First-principles data

When a neutral Ca vacancy defect in CaAuGa [Pnma] (calcium chemical potential at its upper limit) is calculated with r²SCAN, the formation energy before relaxation is 2.96 eV.
When Pd₂CuAu₃In₃ [P-62m] is calculated with r²SCAN, the main component Vzz of the EFG tensor at Pd is 1.99 ×10²¹ V/m², the asymmetry parameter η of the Pd EFG tensor is 0.00, the abs(CQ) for Pd is 31.8 MHz, the maximum palladium nuclear quadrupole resonance (NQR) frequency is 9.54 MHz, the main component Vzz of the EFG tensor at In is -6.86 ×10²¹ V/m² and the asymmetry parameter η of the In EFG tensor is 0.59.
We ran r2SCAN+rVV10 on the Y(10-10)/1L-MoTe₂ contact (remark: the sheet didn't stay whole) and found that its ideal work of separation (unrelaxed) is 1.76 J/m², its interface distance d is 2.35 Å, its contact work function is 3.45 eV and its ΔE_vac on adding the sheet is 0.949 eV.
We ran r2SCAN+rVV10 on CoCr₂O₄(100)/NdOCl(001) and found that its work of separation W_sep is 1.40 J/m², its shortest interatomic distance across the interface is 2.32 Å and its interface dipole is 0.21 eV.
When Mg₂Ga₂Se₄S [P-3m1] is calculated with HSE06+D3, the net spin moment is 0.00 μ_B/atom.
We ran r²SCAN on NbFe₂Pt [P4/mmm] and found that its magnetization is 0.61 T and its spin polarization at the Fermi level is -91 %.
We ran r²SCAN on SnGeSiO6 [P312] and found that its Fröhlich polaron constant α of conduction electrons is 1.20, its e⁻ polaron binding energy is 105 meV, its conduction-band polaron mass is 0.36 m_e and its effective longitudinal optical phonon frequency is 86 meV.
We ran HSE on Ta7Ni [I4/mmm] and found that its near-Fermi-level density of states (DOS, window half-width ≈ 0.2 eV) is 0.592 states/eV per atom.
When BaMg₃Zn₂ [C2/m] is calculated with r²SCAN, the g(EF) is 0.61 per eV per atom.
We ran r²SCAN on BaGe₂P₂ [P4₂mc] and found that its Fröhlich polaron constant α of conduction electrons is 0.559, its e⁻ polaron binding energy is 12 meV, its conduction-band polaron mass is 0.35 m_e, its Fröhlich polaron coupling constant for holes is 0.577, its Eb (hole polaron) is 13 meV and its effective mass of the hole polaron is 0.38 m_e.
When CrB-type VB [Cmcm] is calculated with r²SCAN, the electron-phonon coupling parameter is 0.200 and the electron mean free path at 300 K is 14.55 nm.
We ran r2SCAN+SOC on IrB3 [P-6m2] and found that its atomic volume is 8.5 Å3/atom.
When amorphous aluminum silicon titanium yttrium oxide (Al₀.₃₆Si₀.₂₈Ti₀.₂₂Y₀.₁₄O₁.₇₅) is calculated with r2SCAN+rVV10 (remark: a learned potential made the glass), the mass density is 3.397 g/cc, the Young's modulus (Y) is 107.494 GPa, the mean cation coordination number is 4.921, the bond length averaged over all bonds is 1.900 Å and the energy of formation is -3.247 eV per atom.
We ran r2SCAN with HSE06 band edges on a native O interstitial in TmMoO₄F [C2/m] (Δμ at the growth limit of lowest defect ΔHf) (remark: further charges may be stable) and found that its E_f(q = +2, EF = E_VBM) is 0.77 eV, its E_f(q = +1, EF = E_VBM) is 1.18 eV, its E_f(q = 0, EF = E_VBM) is 2.42 eV, its E_f(q = -1, EF = E_VBM) is 5.59 eV and its E_f(q = -2, EF = E_VBM) is 8.59 eV.
When C₃H₄KN₇O [P2₁] is calculated with r2SCAN+rVV10, the electron occupation of the 3p subshell per potassium atom is 6.0, the mean energy of the filled potassium 3p states measured from the valence band edge is -11.17 eV, the electron occupation of the 2p subshell per carbon atom is 2.4, the mean energy of the filled carbon 2p states measured from the valence band edge is -5.56 eV, the electron occupation of the 2p subshell per oxygen atom is 5.1 and the mean energy of the filled oxygen 2p states measured from the valence band edge is -3.13 eV.
When GeSi5 [P-3m1] is calculated with r2SCAN+rVV10, the computed band gap Eg is 0.64 eV.